First-principles data

SnMo2S5Se (Cm), -1% biaxial strain in the (001) plane / r²SCAN+rVV10 (remark: without LO-TO splitting) / top zone-centre optical mode: 457 cm⁻¹
Y₃CeK₃Se₈ (R3̄m, No. 166) / r²SCAN+rVV10 / EFG V_zz (Y): 1.25 ×10²¹ V/m² / (V_xx − V_yy)/V_zz at the Y site: 0.28
InMoO4 (Cmmm), (100) surface, ending in O over InMoO2 / r²SCAN+U / empty surface state depth below E_C: 0.86 eV / isotropic surface stress f (tensile positive): 1.2 N/m
GaZrHf (Fmmm, No. 69), calculated at 600 K / r2SCAN (remark: metallic, and in good metals electrons carry most of the heat; the lattice part leaves out scattering by electrons, so may be too high) / κ_ph ∥ a: 4.2 W/(m K) / κ_ph ∥ b: 3.5 W/(m K) / LTC along the c-axis: 3.7 W/(m K)